DFT results

barium zincate (Pna2_1, no. 33) | r2SCAN | energy separation ΔE to the next valence band: 0.00 eV
RbInGa2I8 (P-3, no. 147) | r²SCAN+rVV10 | main component Vzz of the EFG tensor at Rb: 0.23 ×10²¹ V/m² | ηQ(Rb): 0.00 | Rb quadrupolar coupling magnitude: 0.734 MHz | frequency of the uppermost Rb NQR line: 0.367 MHz | main component Vzz of the EFG tensor at In: -2.00 ×10²¹ V/m² | ηQ(In): 0.00